{"formula": "LaAc(AsO4)2", "sg": "I-4m2", "xc": "r²SCAN", "⟨V_Bader⟩(La) [Å³]": 18.3, "⟨V_Bader⟩(Ac) [Å³]": 20.6, "⟨V_Bader⟩(As) [Å³]": 7.8, "⟨V_Bader⟩(O) [Å³]": 16.5}
{"formula": "Ga4Al2Bi", "sg": "C2/m", "xc": "r²SCAN", "electronic DOS at the Fermi energy [per eV per atom]": 0.38}
{"formula": "CuMg3O4", "sg": "Cmmm, orthorhombic", "xc": "r²SCAN+U", "convex hull distance ΔE_hull [meV per atom]": 44, "mass per unit volume [g cm⁻³]": 4.45}
{"formula": "AlPd5", "sg": "Pnma, orthorhombic", "xc": "r²SCAN", "elastic stiffness constant C44 [GPa]": 69.8, "elastic stiffness constant C55 [GPa]": 32.3, "elastic stiffness constant C66 [GPa]": 74.4}
{"formula": "Ga4O3", "sg": "Pnnm, orthorhombic", "xc": "r²SCAN", "formation energy [eV/atom]": -1.25}
{"formula": "Ru3Ti2Zr(110) surface", "sg": "P4/mmm, tetragonal", "case": "4.4 Å film", "xc": "r²SCAN", "specific surface energy [J/m²]": 2.35}
{"formula": "Fe3Al2Sn", "sg": "P-3m1", "xc": "HSE06", "min. optical phonon freq. at Γ (imag. as negative) [cm⁻¹]": 19.36}
{"formula": "film of TiGa3 (112) [I4/mmm] on ScGe (001) [Cmcm]", "xc": "r²SCAN+rVV10", "interfacial work of separation [J/m²]": 1.92, "shortest interatomic distance across the interface [Å]": 2.54, "CPD [eV]": 0.41}
{"formula": "La2CuP2O", "sg": "C2/m", "case": "at 600 K", "xc": "r²SCAN", "phononic part of the thermal conductivity for heat flow along the crystallographic a axis [W/m·K]": 1.8, "κ_lat (b axis) [W/m·K]": 3.6, "lattice thermal conductivity along the c axis [W/m·K]": 2.0}
{"formula": "AsLaO3", "sg": "P21/c, monoclinic", "case": "at 600 K", "xc": "r²SCAN", "frequency at 50% cumulative lattice thermal conductivity [cm⁻¹]": 48, "frequency at 90% cumulative lattice thermal conductivity [cm⁻¹]": 186}
{"formula": "tetragonal scheelite VBiO4", "case": "cerium atom occupying a bismuth lattice site, in the growth that favours it most", "xc": "r²SCAN with HSE06 band edges", "defect formation energy at the valence band maximum (q = +1) [eV]": -1.67, "defect formation energy at the valence band maximum (q = 0) [eV]": 0.20, "defect formation energy at the valence band maximum (q = -1) [eV]": 3.55}
{"formula": "Cr2O9Sr3Zr", "sg": "C2, monoclinic", "xc": "r²SCAN+U", "convex hull distance ΔE_hull [meV per atom]": 32, "mass per unit volume [g cm⁻³]": 5.51}